r2SCAN+D4 predicts that Bi$_{4}$GeSe$_{4}$ (space group #164) has a cell volume of 262.5 Å³ and a number of formula units Z of 1.

MS1 predicts that U$_{2}$Zr (space group #191) has a volume of the unit cell (3 atoms) of 58.82 Å³.

MACE-MPA-0 (machine-learned potential) gives ordered Ta$_{1.5}$Nb$_{0.5}$MnRu$_{3}$ (space group #107) a unit cell volume of 368.0 Å³, a number of atoms in the cell of 24 and a volume per atom of 15.33 Å³.

rev-vdW-DF2 predicts that SeS (space group #123) has a unit cell volume of 40.36 Å³ and a number of formula units Z of 1.

r2SCAN meta-GGA gives RbTl$_{2}$TaSe$_{4}$ (space group #121) a cell volume V (16 atoms) of 530.0 Å³.

r2SCANh predicts that Sc$_{3}$Al$_{5}$O$_{12}$ (space group #230) has a cell volume of 1578 Å³ and a number of formula units Z of 8.

r2SCAN+D4 predicts that HAsO2 (space group Pca21) has a volume of the unit cell (Z = 4) of 218.4 Å³.

GFN1-xTB (tight binding) predicts that face-centered cubic Ir has a volume of the conventional unit cell (4 atoms) of 61.06 Å³.

PET-MAD-S 1.6 (machine-learned potential) predicts that In2GaAlSe4 (space group C2) (remark: doubtful: it relaxed to a cell whose proportions differ from the given one's by over 8%) has a cell volume V of 449.4 Å³ and a number of formula units Z of 2.

r2SCAN+U predicts that WO$_{3}$ (space group #8) has a conventional cell volume of 334.6 Å³ and a number of atoms in the cell of 24.

GGA-PBEsol gives B$_{5}$N$_{4}$As (space group #44) a volume of the conventional unit cell of 143.0 Å³ and a number of atoms in the cell of 20.

r2SCAN meta-GGA gives ScNbSi (space group #129) a conventional cell volume of 111.8 Å³ and a number of atoms in the cell of 6.